1. LaAlGeTe (P-3m1): r2SCAN+rVV10 net magnetic moment 0.0 μB per atom